1. Mg2CuAlS4 (space group I-42m): r2SCAN-L conventional cell volume (16 atoms) 324.0 Å³
2. hafnium oxide Hf4O (space group Pm-3m): r2SCAN+SOC conventional cell volume (5 atoms) 90.60 Å³
3. Ba-Y-Mg compound BaYMg17 (space group R3m): r²SCAN conventional cell volume (hexagonal axes, Z = 3) 1428 Å³
4. PS2 (space group P-3m1): rev-vdW-DF2 conventional cell volume 53.79 Å³, number of formula units Z 1